InCr₂Te₄ in No. 227 by r2SCAN+rVV10 => Drude plasma energy ħΩ_p 2.06 eV, r.m.s. Fermi speed 4.03 ×10⁵ m/s, ρ·λ 49.8 ×10⁻¹⁶ Ω m², spin polarization of the current 32 %
Mg2MnMoO6 in P1 by DFT-HSE06 => theoretical smallest direct gap 1.31 eV
Sr₂La₂MgMnO₈ in No. 12 by r2SCAN+U => electric field gradient V_zz at Mg 2.99 ×10²¹ V/m², magnesium electric field gradient (EFG) asymmetry parameter 0.90, modulus of the magnesium nuclear quadrupole coupling e²Qq/h 14.4 MHz, highest Mg NQR frequency 3.86 MHz, electric field gradient V_zz at Mn 4.64 ×10²¹ V/m², manganese electric field gradient (EFG) asymmetry parameter 0.63
Ti₂Rh₂In in No. 127 by DFT-r2SCAN => orbital-resolved DOS at E_F for Ti 3d (eV⁻¹ per Ti atom) 1.13, orbital-resolved DOS at E_F for Rh 4d (eV⁻¹ per Rh atom) 0.33, orbital-resolved DOS at E_F for In 5s (eV⁻¹ per In atom) 0.041, orbital-resolved DOS at E_F for In 5p (eV⁻¹ per In atom) 0.44